{"compound": "Pd4AlSb", "space_group": "Pnma", "system": "Mössbauer signal from 121Sb nuclei", "method": "DFT-r2SCAN", "antimony isomer shift referenced to InSb [mm/s]": 0.93, "e²qQ for Sb [mm/s]": -5.27, "principal component of the electric field gradient at the antimony site [×10²¹ V/m²]": 12.0, "quadrupole asymmetry parameter for antimony": 0.44}